First-principles data

SiO2 in I41/amd was studied in DFT (PBEsol), where its unit-cell volume (12 atoms) equals 103.7 Å³.